Computed values

## Zr4BN [Imma]
r2SCAN, harmonic results
upper edge divided by lower edge of the lowest-frequency gap in the r2SCAN phonon spectrum (set to 1 without a gap): 1.76
phonon zero-point energy computed with the r2SCAN functional: 53.9 meV per atom
entropy of lattice vibrations at 298 K at the r2SCAN level: 141.0 J/(mol K)

## B16Nb15Os [Cmm2]
r2SCAN, harmonic results
upper edge divided by lower edge of the lowest-frequency gap in the r2SCAN phonon spectrum (set to 1 without a gap): 1.48
phonon zero-point energy computed with the r2SCAN functional: 72.7 meV per atom
entropy of lattice vibrations at 298 K at the r2SCAN level: 518 J/(mol K)

## ordered InSb0.5P0.5 [R3m]
r2SCAN, harmonic results
upper edge divided by lower edge of the lowest-frequency gap in the r2SCAN phonon spectrum (set to 1 without a gap): 1.06
phonon zero-point energy computed with the r2SCAN functional: 28.6 meV per atom
entropy of lattice vibrations at 298 K at the r2SCAN level: 77.2 J/(mol K)

## CaGeLa2O6 [R-3]
r2SCAN+rVV10, harmonic results
upper edge divided by lower edge of the lowest-frequency gap in the r2SCAN phonon spectrum (set to 1 without a gap): 1.13
phonon zero-point energy computed with the r2SCAN functional: 60.2 meV per atom
entropy of lattice vibrations at 298 K at the r2SCAN level: 219 J/(mol K)

## AlBe2Cl8Ge4LiS8 [Cc]
r2SCAN, harmonic results
upper edge divided by lower edge of the lowest-frequency gap in the r2SCAN phonon spectrum (set to 1 without a gap): 1.06
phonon zero-point energy computed with the r2SCAN functional: 45.6 meV per atom
entropy of lattice vibrations at 298 K at the r2SCAN level: 713 J/(mol K)

## discandium carbide (Sc2C) [P-3m1]
r2SCAN, harmonic results
upper edge divided by lower edge of the lowest-frequency gap in the r2SCAN phonon spectrum (set to 1 without a gap): 1.16
phonon zero-point energy computed with the r2SCAN functional: 55.9 meV per atom
entropy of lattice vibrations at 298 K at the r2SCAN level: 61.8 J/(mol K)

## Ge3O8Sr2 [C2/m]
r2SCAN, harmonic results
upper edge divided by lower edge of the lowest-frequency gap in the r2SCAN phonon spectrum (set to 1 without a gap): 1
phonon zero-point energy computed with the r2SCAN functional: 69.6 meV per atom
entropy of lattice vibrations at 298 K at the r2SCAN level: 242 J/(mol K)

## Zn2InAsN4 [I-42m]
r2SCAN, harmonic results
upper edge divided by lower edge of the lowest-frequency gap in the r2SCAN phonon spectrum (set to 1 without a gap): 1.44
phonon zero-point energy computed with the r2SCAN functional: 71.5 meV per atom
entropy of lattice vibrations at 298 K at the r2SCAN level: 152.0 J/(mol K)

## Lu2UO6 [P42/mnm]
r2SCAN, harmonic results
upper edge divided by lower edge of the lowest-frequency gap in the r2SCAN phonon spectrum (set to 1 without a gap): 1.06
phonon zero-point energy computed with the r2SCAN functional: 57.8 meV per atom
entropy of lattice vibrations at 298 K at the r2SCAN level: 207.0 J/(mol K)

## MgB [R-3m]
r2SCAN+rVV10, harmonic results
upper edge divided by lower edge of the lowest-frequency gap in the r2SCAN phonon spectrum (set to 1 without a gap): 1.09
phonon zero-point energy computed with the r2SCAN functional: 78.5 meV per atom
entropy of lattice vibrations at 298 K at the r2SCAN level: 29.8 J/(mol K)

## anti-bixbyite trimagnesium dinitride (Mg3N2)
r2SCAN, harmonic results
upper edge divided by lower edge of the lowest-frequency gap in the r2SCAN phonon spectrum (set to 1 without a gap): 1
phonon zero-point energy computed with the r2SCAN functional: 73.1 meV per atom
entropy of lattice vibrations at 298 K at the r2SCAN level: 72.5 J/(mol K)
experimental value: standard entropy = 88 J/(mol K) (cubic)

## L21 Co2GeZn
r2SCAN, harmonic results
upper edge divided by lower edge of the lowest-frequency gap in the r2SCAN phonon spectrum (set to 1 without a gap): 1
phonon zero-point energy computed with the r2SCAN functional: 35.5 meV per atom
entropy of lattice vibrations at 298 K at the r2SCAN level: 116.8 J/(mol K)

## indium(I) tetrafluoroborate (InBF4) [Pnma]
r2SCAN+rVV10, harmonic results
upper edge divided by lower edge of the lowest-frequency gap in the r2SCAN phonon spectrum (set to 1 without a gap): 2.28
phonon zero-point energy computed with the r2SCAN functional: 69.5 meV per atom
entropy of lattice vibrations at 298 K at the r2SCAN level: 186.0 J/(mol K)

## Al7C3N3 [P63mc]
r2SCAN, harmonic results
upper edge divided by lower edge of the lowest-frequency gap in the r2SCAN phonon spectrum (set to 1 without a gap): 1
phonon zero-point energy computed with the r2SCAN functional: 91.1 meV per atom
entropy of lattice vibrations at 298 K at the r2SCAN level: 151 J/(mol K)

## Ni3RhAl4 [P4/mmm]
r2SCAN, harmonic results
upper edge divided by lower edge of the lowest-frequency gap in the r2SCAN phonon spectrum (set to 1 without a gap): 1.21
phonon zero-point energy computed with the r2SCAN functional: 44.2 meV per atom
entropy of lattice vibrations at 298 K at the r2SCAN level: 200.8 J/(mol K)

## F13Li7Mg3O3Sr3 [P4/nmm]
r2SCAN, harmonic results
upper edge divided by lower edge of the lowest-frequency gap in the r2SCAN phonon spectrum (set to 1 without a gap): 1
phonon zero-point energy computed with the r2SCAN functional: 56.6 meV per atom
entropy of lattice vibrations at 298 K at the r2SCAN level: 589 J/(mol K)
harmonic ρc_v(298 K) from r2SCAN: 3.12 MJ/(m³·K)

## iron distannide (FeSn2) [I4/mcm]
r2SCAN, harmonic results
upper edge divided by lower edge of the lowest-frequency gap in the r2SCAN phonon spectrum (set to 1 without a gap): 1
phonon zero-point energy computed with the r2SCAN functional: 24.7 meV per atom
entropy of lattice vibrations at 298 K at the r2SCAN level: 114.3 J/(mol K)

## Cu2MgS4Si [Pmn21]
r2SCAN, harmonic results
upper edge divided by lower edge of the lowest-frequency gap in the r2SCAN phonon spectrum (set to 1 without a gap): 1.04
phonon zero-point energy computed with the r2SCAN functional: 45.7 meV per atom
entropy of lattice vibrations at 298 K at the r2SCAN level: 217.6 J/(mol K)

## N10Sc5Zr4 [C2/m]
r2SCAN, harmonic results
upper edge divided by lower edge of the lowest-frequency gap in the r2SCAN phonon spectrum (set to 1 without a gap): 1
phonon zero-point energy computed with the r2SCAN functional: 68.6 meV per atom
entropy of lattice vibrations at 298 K at the r2SCAN level: 315 J/(mol K)

## O5Sc6 [C2/m]
r2SCAN, harmonic results
upper edge divided by lower edge of the lowest-frequency gap in the r2SCAN phonon spectrum (set to 1 without a gap): 1.24
phonon zero-point energy computed with the r2SCAN functional: 56.4 meV per atom
entropy of lattice vibrations at 298 K at the r2SCAN level: 217 J/(mol K)

## B20 GaPd
r2SCAN, harmonic results
upper edge divided by lower edge of the lowest-frequency gap in the r2SCAN phonon spectrum (set to 1 without a gap): 1
phonon zero-point energy computed with the r2SCAN functional: 26.5 meV per atom
entropy of lattice vibrations at 298 K at the r2SCAN level: 73.2 J/(mol K)

## B3NNa [P-3m1]
r2SCAN, harmonic results
upper edge divided by lower edge of the lowest-frequency gap in the r2SCAN phonon spectrum (set to 1 without a gap): 1.16
phonon zero-point energy computed with the r2SCAN functional: 113.9 meV per atom
entropy of lattice vibrations at 298 K at the r2SCAN level: 52.5 J/(mol K)

## Al2In6N10SnZn [P1]
r2SCAN, harmonic results
upper edge divided by lower edge of the lowest-frequency gap in the r2SCAN phonon spectrum (set to 1 without a gap): 1.34
phonon zero-point energy computed with the r2SCAN functional: 69.8 meV per atom
entropy of lattice vibrations at 298 K at the r2SCAN level: 390 J/(mol K)

## C8GaTi7 [Fm-3m]
r2SCAN, harmonic results
upper edge divided by lower edge of the lowest-frequency gap in the r2SCAN phonon spectrum (set to 1 without a gap): 1
phonon zero-point energy computed with the r2SCAN functional: 77.2 meV per atom
entropy of lattice vibrations at 298 K at the r2SCAN level: 232 J/(mol K)
harmonic ρc_v(298 K) from r2SCAN: 2.89 MJ/(m³·K)